Computed values

When tetragonal Sn3Ge4Si in I-42m, No. 121 is calculated with r2SCAN+rVV10, the shear modulus G is 42 GPa and the Young modulus is 103 GPa.

When tetragonal AlHg3La in I4mm, No. 107 (on the lattice of LaZn3Al) is calculated with PBEsol, the wavenumber of the lowest-lying optical phonon at the Brillouin zone centre (negative if imaginary) is 37.57 cm-1.

When triclinic C16H19BrN2O in P-1, No. 2 is calculated with r2SCAN+rVV10, the convex hull distance ΔE_hull is 181 meV/atom, the cohesive energy E_c is 4.77 eV atom⁻¹ and the mass per unit volume is 1.64 g/cm3.

When a carbon atom occupying an oxygen lattice site in monoclinic MgP2O6 in C2/c, No. 15 (site 8f at 0.08 0.11 0.15) is calculated with DD-RSH-CAM, the transition level ε(−/2−) measured from the VBM is 7.85 eV and the transition level ε(−/2−) measured down from the CBM is 2.84 eV.

We ran r2SCAN on orthorhombic Zn3Pt5La2 in Ibam, No. 72 and found that its principal EFG component V_zz at the La site is -1.51 ×10²¹ V/m² and its abs(C_Q) for La is 7.52 MHz.

We ran r2SCAN with HSE06 band edges on a cadmium interstitial in rock salt CdS in Fm-3m, No. 225 (in the growth that favours it most) (remark: further charges may be stable) and found that its defect formation energy of the +2 charge state for E_F at the valence band edge is -0.72 eV, its defect formation energy of the +1 charge state for E_F at the valence band edge is 0.50 eV and its defect formation energy of the 0 charge state for E_F at the valence band edge is 1.74 eV.

We ran PBEsol on trigonal SnGe6C in P3m1, No. 156 (+1.5% uniaxial strain along [0001]) and found that its wavenumber of the lowest-lying optical phonon at the Brillouin zone centre (negative if imaginary) is 40.67 cm-1.

When Ge2Si in I-4m2 (+1.5% shear strain between [001] and [110]) is calculated with PBEsol, the strain energy is 1.013 meV/atom and the shear stress is 0.997 GPa.

We ran r2SCAN+rVV10 on vacancy-ordered double perovskite Cs2TeI6 and found that its one-dimensional r.m.s. amplitude of vibration of cesium atoms at 298 K is 0.215 angstrom, its one-dimensional r.m.s. amplitude of vibration of tellurium atoms at 298 K is 0.150 angstrom and its one-dimensional r.m.s. amplitude of vibration of iodine atoms at 298 K is 0.203 angstrom.

When monoclinic Pu3K2Cl8 in C2/m, No. 12 is calculated with r2SCAN+rVV10, the valence band effective density of states N_v at room temperature is 1.5e+20 cm⁻³ and the energy separation to the next valence band of the same spin is 0.17 eV.

When the tellurium vacancy in tetragonal Sr3Te2S in I4/mmm, No. 139 is calculated with DD-RSH-CAM (remark: further charges may be stable), the transition level ε(2+/+) measured from the VBM is 1.36 eV, the transition level ε(2+/+) measured down from the CBM is 1.67 eV, the transition level ε(+/0) measured from the VBM is 2.36 eV and the transition level ε(+/0) measured down from the CBM is 0.67 eV.

We ran r2SCAN+D3(BJ) on the (11-20) facet of rhombohedral GaInNAs in R3m, No. 160 (7.4 Å film) and found that its surface electron affinity is 4.47 eV.

We ran r2SCAN on orthorhombic Cr2ScC2 in Fddd, No. 70 and found that its Sc 3d electron count per atom (filled states) is 1.8, its normalized first moment of the occupied Sc 3d projected density of states about E_F is -2.77 eV, its Cr 3d electron count per atom (filled states) is 5.1, its normalized first moment of the occupied Cr 3d projected density of states about E_F is -2.85 eV, its C 2p electron count per atom (filled states) is 3.3 and its normalized first moment of the occupied C 2p projected density of states about E_F is -4.29 eV.

We ran r2SCAN+rVV10 on hexagonal Ag8Ba3 in P-6m2, No. 187 and found that its formation energy per atom is -0.19 eV atom⁻¹.

When Zr2Mo in Fd-3m is calculated with r2SCAN, the L* (CIELAB colour) is 84, the CIE 1976 a* coordinate is 1, the CIELAB yellow-blue coordinate b* is 2 and the C* (CIELAB color) is 3.

We ran r2SCAN on tetragonal Al2PtFe in P4/mmm, No. 123 and found that its K_0 is 173 GPa.

When monoclinic AuNaBaF6 in C2, No. 5 is calculated with PBEsol, the V/N is 17.3 Å³/atom.

We ran HSE06 on orthorhombic Ni2GeSi in Pmn2_1, No. 31 (remark: doubtful: it includes the strain energy of another functional's geometry) and found that its formation energy per atom is -0.43 eV atom⁻¹.

We ran sX-LDA on the (010) facet of monoclinic Pb4SSeTe2 in Cm, No. 8 (6.6 Å film) and found that its calculated lowest direct band-gap energy E_dir is 0.812 eV.

We ran r2SCAN+rVV10 on trigonal Ti5Te6 in P-3m1, No. 164 (remark: the magnetic order is undecided) and found that its site magnetic moment (max.) is 1.05 μB, its magnetization is 0.01 T and its abs(P(E_F)) is 1 %.

We ran r2SCAN on the (001) facet of orthorhombic TiHf3Sb2 in Immm, No. 71 (terminated by Hf over Sb) and found that its m_loc of the uppermost Ti sites is 0.76 μB.

When monoclinic CeLa2Tl3Te6 in C2/m, No. 12 is calculated with r2SCAN+rVV10, the energy separation to the next valence band of the same spin is 0.05 eV and the absolute VBM↑–VBM↓ separation is 0.01 eV.

When TiV5W6 in Immm is calculated with r2SCAN, the unscreened Drude plasma energy is 6.62 eV, the smallest principal Drude plasma energy ħω_p is 6.18 eV, the ħω of the lowest plasmon is 16.22 eV, the percentage of solar radiation absorbed by an opaque slab is 35 %, the daylight transmission at 10 nm thickness is 18 % and the width of the hyperbolic region is 0.00 eV.

When orthorhombic In4FeY in Cmcm, No. 63 is calculated with r2SCAN, the maximum local spin magnetic moment μ_spin within a sphere is 2.52 μB.

We ran r2SCAN+rVV10 with HSE06 band edges on the carbon vacancy in monoclinic C16H6O8Pb2 in C2/m, No. 12 (site 4i at 0.2 0 0.66, in equilibrium with the phases into which the crystal would decompose) (remark: further charges may be stable) and found that its defect formation energy of the +2 charge state for E_F at the valence band edge is 2.46 eV, its defect formation energy of the +1 charge state for E_F at the valence band edge is 1.50 eV, its defect formation energy of the 0 charge state for E_F at the valence band edge is 1.81 eV and its defect formation energy of the -1 charge state for E_F at the valence band edge is 4.64 eV.

When monoclinic Pb3Se4 in C2/m, No. 12 is calculated with PBEsol, the K_0 is 34 GPa.

When CaPtRhO6 in P-31c is calculated with r2SCAN, the K/μ is 2.33, the longitudinal sound velocity is 5.24 km s⁻¹, the S-wave velocity V_S is 2.74 km s⁻¹, the average speed of sound is 3.06 km s⁻¹, the Debye temperature θ_D is 390 K and the lower limit of lattice thermal conductivity is 1.1 W/m-K.

We ran LDA on monoclinic SnAuAg4 in C2, No. 5 (-1.2% uniaxial strain along [001]) and found that its near-Fermi-level density of states (DOS, window half-width ≈ 0.2 eV) is 0.254 states/eV per atom, its strain energy is 0.893 meV/atom and its uniaxial stress σ (positive in tension) is -1.298 GPa.

When BaCl2F7 in P1 is calculated with r2SCAN, the formation energy per atom is -1.72 eV atom⁻¹.

We ran r2SCAN on TaP in P-6m2 and found that its mass per unit volume is 11.16 g/cm3, its energy relative to competing phases is 5 meV/atom, its cohesive energy E_c is 6.66 eV atom⁻¹ and its total DOS at the Fermi energy is 0.14 per eV per atom. When TaP (α) is measured, the density is 11.04 g/cm³ (X-ray).

When Nd3Th8 in R-3m is calculated with r2SCAN, the K_0 is 49 GPa.

We ran HSE06 on triclinic Ca2Fe(PO4)2·4H2O in P-1, No. 2 and found that its calculated smallest direct gap is 4.46 eV.